First-principles data

Na3CrN3 (Cmc21) by r2SCAN → average electron effective mass 0.73 m_0
InMgCl3 (Pnma) by r²SCAN+rVV10 → atomic volume 24.2 Å³/atom
Zn4MnHf (F-43m) by r2SCAN → bulk modulus 106 GPa
Ba6As2O (P21/c) by r²SCAN+rVV10 → modulus of the oxygen nuclear quadrupole coupling e²Qq/h 0.729 MHz, highest O NQR frequency 0.206 MHz
AgPd4Ba2Ge3 (P-4m2) by r2SCAN → real part of the dielectric constant at a wavelength of 633 nm -7.1, dielectric loss factor ε″ at 633 nm wavelength 12
RuMgCa2O6 (P21/c), for T = 300 K by r2SCAN → cubic anharmonic force as a percentage of the harmonic force at classical thermal displacements 16, 4ph percentage of the scattering rate of heat-carrying modes 7, percentage of lattice thermal conductivity from wave-like tunnelling 9
PdRuF6 (P-31c) by r2SCAN → energy above the convex hull 7 meV per atom, cohesion energy 3.74 eV atom⁻¹, mass per unit volume 5.15 g cm⁻³
InCr2Nb3 (P42/mmc), nonmagnetic calculation by r2SCAN → atomic volume 16.4 Å³/atom
Al3LiNa6Ge2O12 (1 -1 0) (P1) by r2SCAN (remark: perhaps lowered by a distortion) → surface energy σ 1.07 J m-2
TiYP2 (R-3m) by PBEsol → formation energy per atom -1.39 eV atom⁻¹
KGdSiS4 (P21) by r²SCAN+rVV10 → single-crystal elastic constant C11 76.9 GPa, single-crystal elastic constant C12 16.2 GPa, single-crystal elastic constant C13 14.9 GPa, single-crystal elastic constant C22 70.9 GPa, single-crystal elastic constant C23 10.5 GPa, single-crystal elastic constant C33 45.3 GPa
TiCdRbCl6 (Cc) by r²SCAN+U+rVV10 → mean Ti spin moment together with the spin it induces in its surroundings 1 Bohr magnetons